Compound, Space group, Functional, Formation enthalpy [eV atom⁻¹], lab value
Ca2P2O7, C2/m, DFT-r2SCAN, -3.0, "Ca2P2O7 (β, P41): formation enthalpy = -798 kcal/mol (298 K)"
BiCu3SnS4, Pm, r2SCAN+rVV10, -0.4, -
K4EuP2S8, Ibam, r2SCAN+rVV10, -1.3, -
Y3FeSn3, C2/m, DFT-r2SCAN, -0.6, -
Co8Ge, C2/m, DFT-r2SCAN, 0.0, -
Nb14RuIr, Cmmm, DFT-r2SCAN, -0.2, -
(NO2)OsF6, Cmmm, r2SCAN+rVV10, -1.5, -
BeH2, P-4m2, DFT-r2SCAN, 0.0, "BeH2 (phase not stated): formation enthalpy = -19 kJ/mol, or -0.0656 eV/atom (298 K)"